DFT results

Q: What does HSE06 give for the point defect C_i in O-Ti glass (33.3 at.% Ti, balance O) (site-to-site average) (remark: this method missed its lab check; a learned potential made the glass; only 1 of 6 sites gave a value)?
A: The vertical level above valence band (charge +3 to +2) is 3.84 eV and the vertical level below conduction band (charge +3 to +2) is 0.43 eV.

Task: estimate the HSE06 result for the point defect P_Si in O-Al-Si glass (25 at.% Al and 12.5 at.% Si, balance O) (site-to-site average) (remark: this method missed its lab check; a learned potential made the glass; HSE06 spreads holes too much in silica).
Answer: vertical level above valence band (charge 0 to +1) 1.14 eV, vertical level below conduction band (charge 0 to +1) 4.60 eV, vertical level above valence band (charge -1 to 0) 0.71 eV and vertical level below conduction band (charge -1 to 0) 5.03 eV